| Crystal | Symmetry | Case | observed | Theory | Remark | Result |
|---|---|---|---|---|---|---|
| Sc₄RhZnGa₂ | R-3m | - | - | r²SCAN | - | lightness (L*) 73; CIE 1976 a* coordinate -1; color parameter b* 3; metric chroma C*ab 3 |
| Rh₅Zn₂GeB₂ | P4/mbm | - | - | r²SCAN | - | unsigned quadrupole coupling constant (QCC) of Ge 44.0 MHz; highest pure quadrupole resonance frequency of germanium 7.33 MHz; B-site Vzz 0.31 ×10²¹ V/m²; EFG asymmetry parameter η at the B site 0.73; unsigned quadrupole coupling constant (QCC) of B 0.307 MHz; highest pure quadrupole resonance frequency of boron 0.167 MHz |
| Ga₅Al₆ | C2/m | - | - | r²SCAN | - | intensity reflection coefficient at 450 nm 91 %; intensity reflection coefficient at 550 nm 91 %; intensity reflection coefficient at 633 nm 90 %; intensity reflection coefficient at 650 nm 90 % |
| Ba₂CaBi₂ | Pnma | temperature: 300 | - | Boltzmann equation in the hybrid HSE06 | - | average lattice thermal conductivity at 300 K from the Boltzmann transport equation (HSE06) 0.36 W/(m K); κL along the lowest-κ direction at 300 K (HSE06, BTE) 0.29 W/(m K); κL anisotropy (max/min) at 300 K from the HSE06 phonon BTE 1.60; mean ratio of phonon linewidth to phonon frequency at 300 K from the Boltzmann equation with HSE06 force constants 4.40 %; relative coherence contribution to the lattice thermal conductivity at 300 K (BTE, HSE06) 32.00 % |
| FeAl3N4 | P-43m | (221) surface | - | r²SCAN | may be polar | surface energy 2.50 J m-2 |
| NbMoB₃ | Cmcm | - | - | phonons alone in r2SCAN, at 300 K | - | r2SCAN electron mean free path at 300 K, including any spin-orbit correction 5.8 nm; phonon contribution to the electrical resistivity at 300 K at the r2SCAN level, with any spin-orbit coupling (SOC) correction included 19.96 μΩ-cm |
| Y₃Mg₃CuAuAl | P-6 | - | - | r²SCAN | - | Cu-site Vzz 1.23 ×10²¹ V/m²; EFG asymmetry parameter η at the Cu site 0.00; unsigned quadrupole coupling constant (QCC) of Cu 6.55 MHz; highest pure quadrupole resonance frequency of copper 3.28 MHz; Al-site Vzz 1.24 ×10²¹ V/m²; EFG asymmetry parameter η at the Al site 0.00 |
| Gd₂FeCo₂ | Immm | - | - | r²SCAN | - | Gd-site Vzz -13.8 ×10²¹ V/m²; EFG asymmetry parameter η at the Gd site 0.51; unsigned quadrupole coupling constant (QCC) of Gd 423 MHz; highest pure quadrupole resonance frequency of gadolinium 220 MHz; Fe-site Vzz 5.96 ×10²¹ V/m²; EFG asymmetry parameter η at the Fe site 0.81 |
| Co₅Rh | Amm2 | - | - | r²SCAN | - | slope of ln(magnetic moment) vs. ln(volume) 0.61; modulus of hydrostatic compression 222 GPa |
| Na₂Sn(OH)₆ (sodium stannate trihydrate) | R-3 | - | density = 3.03 g/cm³ (given as specific gravity) | r2SCAN+rVV10 | - | hull distance 8 meV per atom; cohesive energy (E_coh) 3.91 eV/atom; mass density 3.19 g cm⁻³; ΔEf with SOC -1.456 eV/atom |
| BaZrPd₂Sb₂ | P-3m1 | - | - | r2SCAN+rVV10 | - | elastic stiffness C11 151 GPa; elastic stiffness C12 80.2 GPa; elastic stiffness C13 42.8 GPa; elastic stiffness C33 94.2 GPa; elastic stiffness C44 27.6 GPa; elastic stiffness C14 27.2 GPa |
| Al4Hf2ZrC6 | R3m | Sn substituting for Al (site 3 of 4), 1 in 16 | - | HSE06 | - | N(E) within ~0.4 eV of EF 0.073 states/eV per atom |